{"formula": "NaInBr3 (sodium indium bromide)", "sg": "R3, No. 146", "xc": "r²SCAN+rVV10", "mean Bader basin volume (Na) [Å³]": 9.7, "mean Bader basin volume (In) [Å³]": 23.1, "mean Bader basin volume (Br) [Å³]": 40.5}
{"formula": "Ti-Mn-Fe compound Ti3MnFe4", "sg": "P4/mmm, No. 123", "xc": "DFT (r2SCAN)", "mean Bader basin volume (Ti) [Å³]": 10.4, "mean Bader basin volume (Mn) [Å³]": 12.3, "mean Bader basin volume (Fe) [Å³]": 16.2}
{"formula": "Cu2S2O7", "sg": "C2/c, No. 15", "xc": "DFT (r2SCAN)", "mean Bader basin volume (Cu) [Å³]": 16.2, "mean Bader basin volume (S) [Å³]": 3.8, "mean Bader basin volume (O) [Å³]": 15.5}
{"formula": "Y6ZnSe4 (yttrium zinc selenide)", "sg": "Cmcm, No. 63", "xc": "r²SCAN+rVV10", "mean Bader basin volume (Y) [Å³]": 18.6, "mean Bader basin volume (Zn) [Å³]": 38.7, "mean Bader basin volume (Se) [Å³]": 30.9}